compound; symmetry; method; result
Ti4V2Ge5; Ibam; DFT-r2SCAN; unit-cell volume (Z = 4) 663.1 Å³
rutile tungsten(IV) oxide; P42/mnm; DFT-r2SCAN; "unit-cell volume (6 atoms) 65.93 Å³; volume per atom 10.99 Å³"
TlGaI4; P21/c; r²SCAN+rVV10; "volume of the unit cell 978.2 Å³; number of atoms in the cell 24; volume per atom 40.76 Å³"
LaCuBi2; P4/nmm; DFT-r2SCAN; "unit cell volume 215.0 Å³; number of atoms in the cell 8; volume per atom 26.87 Å³"
Y4Ir2AgAuC2; I4/mmm; r²SCAN+SOC; unit cell volume (Z = 2) 385.5 Å³
Sr2MgS3; P-3m1; DFT (LDA); cell volume V (6 atoms) 135.9 Å³
NiFe; Pmma; MACE-MPA-0 (machine-learned potential); "unit cell volume 45.62 Å³; number of atoms in the cell 4; volume per atom 11.40 Å³"
Cs2PdI5Br; I4mm; r²SCAN+rVV10; unit cell volume (18 atoms) 699.1 Å³
WRu; Pmma; DFT-r2SCAN; "unit-cell volume 59.15 Å³; number of formula units Z 2; volume per atom 14.79 Å³"
NaZnF4; P21/c; DFT-r2SCAN; "conventional cell volume 150.8 Å³; number of atoms in the cell 12"
Na2La2SSe3; P3m1; DFT-PBEsol; "cell volume 220.3 Å³; number of formula units Z 1; volume per atom 27.54 Å³"
Be10HfZr; P6/mmm; DFT-r2SCAN; "unit cell volume 123.1 Å³; number of formula units Z 1; volume per atom 10.26 Å³"
Ta2Co3Si; P63/mmc; DFT-PBEsol; unit cell volume (12 atoms) 148.6 Å³
CuGaSn; F-43m; DFT-r2SCAN; "unit cell volume 227.6 Å³; number of atoms in the cell 12; volume per atom 18.97 Å³"
MoO2F; P63/m; r²SCAN+U; "conventional cell volume (24 atoms) 376.8 Å³; volume per atom 15.70 Å³"
Ce3Te4; I-43d; DFT-r2SCAN; "unit cell volume (28 atoms) 908.3 Å³; volume per atom 32.44 Å³"
In6PAs3Sb2; P-4m2; DFT-PBEsol; unit cell volume (12 atoms) 357.0 Å³
CsZnBe2F8; R-3; DFT-r2SCAN; "cell volume (hexagonal axes) 517.3 Å³; number of formula units Z 3"
GdNiAl4Ge2; R-3m; DFT-r2SCAN; "volume of the conventional unit cell (hexagonal axes) 446.4 Å³; number of formula units Z 3"
Sr2H2BrCl; P4mm; PBEsol+D3; conventional cell volume (Z = 1) 116.3 Å³
Pb3SeTe2; P-3m1; DFT-r2SCAN; "unit cell volume 198.0 Å³; number of atoms in the cell 6"
TaCo4Si5; P4/mmm; DFT-HSE06; "unit cell volume 112.1 Å³; number of atoms in the cell 10"
Ba3Ir2O7; I4/mmm; DFT-r2SCAN; conventional cell volume (24 atoms) 346.1 Å³
Nb2GaC MAX phase; P63/mmc; DFT-HSE06; "unit cell volume 114.3 Å³; number of atoms in the cell 8"